Simulation summary

Crystal	Space group	Method	Result
ErFe4C4	P42/nmc, #137	DFT-PBE	unit cell volume 161.8 Å³; number of atoms in the cell 18
HfTe	P4/nmm, #129	rev-vdW-DF2	cell volume V 97.32 Å³; number of atoms in the cell 4; volume per atom 24.33 Å³
Cs2CuInBr6	R-3m	r²SCAN+rVV10	cell volume V (hexagonal axes) 1882 Å³; number of atoms in the cell 60
Na4WSe4S	P4/nmm, #129	DFT-r2SCAN	unit cell volume 544.4 Å³; number of atoms in the cell 20
wurtzite gallium nitride	-	DFT-PBE	cell volume 47.04 Å³; number of formula units Z 2
Pd3Pt3Cu2	Immm, #71	HISS	volume of the conventional unit cell (16 atoms) 226.8 Å³
In3AlAs4	Pmmm	DFT (LDA)	unit-cell volume 172.5 Å³; number of formula units Z 1
Ca2Ag3Ga	R-3m, #166	SevenNet-l3i5 (machine-learned potential)	conventional cell volume (hexagonal axes) 392.4 Å³; number of formula units Z 3